Formula; Symmetry; Method; Result
Pb3Si13; R3m, No. 160; DFT-r2SCAN; "unit cell volume (hexagonal axes, Z = 3) 1116 Å³; volume per atom 23.25 Å³"
ordered In0.125Ga0.375Al0.5; Pm, No. 6; PET-OMat-S (machine-learned potential); "volume of the unit cell 151.8 Å³; number of atoms in the cell 8"
LiRbKAs; F-43m, No. 216; AM05; volume of the unit cell (16 atoms) 524.7 Å³
AgIn; P21/m, No. 11; PET-MAD-S 1.6 (machine-learned potential); unit cell volume (4 atoms) 83.02 Å³
Li2HfCl6; R-3, No. 148; rVV10; "unit cell volume (hexagonal axes) 602.9 Å³; number of atoms in the cell 27"
TaSn2S3Se3; P3m1, No. 156; PBE+D3(BJ); "cell volume V 202.6 Å³; number of formula units Z 1"
NbP; P-6m2, No. 187; PET-OMAD-S (machine-learned potential); "cell volume V 31.07 Å³; number of formula units Z 1"
Ge; -; GFN1-xTB (tight binding); "unit cell volume 195.1 Å³; number of atoms in the cell 8; volume per atom 24.39 Å³"
MgHfN2; I41/amd, No. 141; DFT-r2SCAN; unit cell volume (16 atoms) 178.4 Å³
Y2HfAs3; P-3m1, No. 164; rev-vdW-DF2; "unit cell volume 136.1 Å³; number of formula units Z 1"
Zn8Se7Te; R3m, No. 160; DFT-PBEsol; "volume of the conventional unit cell (hexagonal axes) 1108 Å³; number of formula units Z 3"
CN3SO2F3; P21/c, No. 14; r2SCAN+rVV10; "volume of the conventional unit cell 539.2 Å³; number of atoms in the cell 40"
CuSnCl3; R-3c, No. 167; rev-vdW-DF2; "cell volume (hexagonal axes) 802.8 Å³; number of atoms in the cell 30; volume per atom 26.76 Å³"
PbTi2SnO6; R32, No. 155; SevenNet-0 (machine-learned potential); "cell volume (hexagonal axes) 371.4 Å³; number of atoms in the cell 30"
RbFeCl3; I4/mcm, No. 140; DFT-r2SCAN; "volume of the conventional unit cell 486.4 Å³; number of formula units Z 4; volume per atom 24.32 Å³"
PbIn16Se7S16; Cm, No. 8; HSEsol; cell volume (80 atoms) 2427 Å³
Cu2WS4; P-42m, No. 111; r2SCAN+rVV10; "unit cell volume 150.4 Å³; number of formula units Z 1; volume per atom 21.48 Å³"
Nb3Zn2; I4/mmm; r2SCAN+SOC; "conventional cell volume 167.6 Å³; number of atoms in the cell 10; volume per atom 16.76 Å³"
Zr2Ru3NiSi3; Amm2; DFT-r2SCAN; "unit-cell volume 266.6 Å³; number of atoms in the cell 18"
VNi3; P63/mmc; DFT-r2SCAN; "cell volume 86.92 Å³; number of formula units Z 2"
BaSrInWO6; C2/c, No. 15; r2SCAN+U; "unit cell volume 552.4 Å³; number of formula units Z 4"
Bi2In3O8; C2/m; DFT-r2SCAN; "cell volume (Z = 2) 378.6 Å³; volume per atom 14.56 Å³"
La2YMg5; I4/mmm; DFT-r2SCAN; "volume of the conventional unit cell 447.8 Å³; number of formula units Z 2"
Y3Mg2Ga; C2/m, No. 12; r2SCAN+SOC; "unit cell volume 307.5 Å³; number of formula units Z 2; volume per atom 25.63 Å³"
Ca2Pd5Zn2Sb; P4/mbm; DFT-r2SCAN; "cell volume V 358.4 Å³; number of atoms in the cell 20"
PdNi2Ga; P4/mmm, No. 123; DFT-r2SCAN; "cell volume V (Z = 1) 49.41 Å³; volume per atom 12.35 Å³"
IrGe2; P6/mmm; DFT-r2SCAN; conventional cell volume (3 atoms) 48.00 Å³
LaCoSi3; Fmm2; r2SCAN+rVV10; "unit cell volume 332.3 Å³; number of atoms in the cell 20"
SrPdPF; P4/nmm, No. 129; DFT-PBE; cell volume V (Z = 2) 148.7 Å³
CuIr3; Cmmm, No. 65; DFT (LDA); "volume of the unit cell 106.6 Å³; number of formula units Z 2"
CoPdSi2; P21, No. 4; DFT-PBE; "cell volume V (Z = 2) 100.6 Å³; volume per atom 12.58 Å³"
YIrAs; Pnma; DFT-r2SCAN; "volume of the conventional unit cell 225.0 Å³; number of atoms in the cell 12; volume per atom 18.75 Å³"